{"formula": "N6 Ti1 Zr5(101̄) slab", "sg": "C2/m", "xc": "r2SCAN", "work function [eV]": 2.21}
{"formula": "rocksalt ZrC(100) slab", "sg": "Fm3̄m", "experiment": "ZrC (Fm-3m): work function 3.8 eV", "xc": "r2SCAN", "work function [eV]": 4.10}
{"formula": "B1 In1 La3(111) slab", "sg": "Pm3̄m", "case": "La₃In-terminated, with B beneath", "xc": "r2SCAN", "work function [eV]": 2.87}
{"formula": "Mo4 Nb4 W3", "case": "thin film exposing the (110) face, ~9 Å thick, indexed on the ordered crystal's axes, outermost W replaced by Ta", "xc": "MS0", "work function [eV]": 4.20}
{"formula": "Co1 Ga1 Mn2(101) slab", "sg": "Imm2", "case": "Mn-terminated, with Mn and Ga beneath", "xc": "r2SCAN", "work function [eV]": 3.72}
{"formula": "LiUN2", "sg": "I41/amd", "case": "(001) surface, 5.5 Å film", "xc": "PBEsol", "work function [eV]": 1.79}
{"formula": "Au1 Fe2 Pt1(110) slab", "sg": "P4/mmm", "case": "film thickness 7.6 Å", "xc": "LDA", "work function [eV]": 5.26}
{"formula": "Co1 Ir4(110) slab", "sg": "I4/m", "case": "film thickness 8.4 Å", "xc": "PBEsol+SOC", "work function [eV]": 5.21}
{"formula": "beta-ZrSi", "sg": "Cmcm", "case": "(100) surface, 7.5 Å film", "xc": "PBEsol", "work function [eV]": 4.04}
{"formula": "Fe1 Nb1 Te2(010) slab", "sg": "Pmna", "xc": "PBEsol", "work function [eV]": 4.38}
{"formula": "Au1 In1 Pr1(112̄1) slab", "sg": "P6̄2m", "case": "terminated by half a layer of AuIn, with Pr beneath", "xc": "r2SCAN", "work function [eV]": 3.64}
{"formula": "YMgAu2", "sg": "Fm-3m", "case": "(111) surface, ending in Mg over Au", "xc": "r2SCAN", "work function [eV]": 3.61}
{"formula": "CaZn2Ga", "sg": "Pnma", "case": "(210) surface", "xc": "r2SCAN", "work function [eV]": 3.29}
{"formula": "Al3 Cu2 Ga1(101) slab", "sg": "P4̄m2", "case": "GaAl-terminated, with 2 Cu beneath", "xc": "r2SCAN", "work function [eV]": 4.51}
{"formula": "GeSiCSn", "sg": "Pmm2", "case": "(100) surface, 5.4 Å film", "xc": "PBEsol", "work function [eV]": 4.51}
{"formula": "Al5 Mo1(011̄2) slab", "sg": "R3̄c", "case": "Al-terminated, with Al and Mo beneath", "xc": "r2SCAN", "work function [eV]": 4.06}